CoPd2Ni3As3 [Amm2, No. 38] by PBEsol => unit cell volume 231.9 Å³, number of formula units Z 2
TaSbO5 [Cc] by r²SCAN => unit cell volume (28 atoms) 329.3 Å³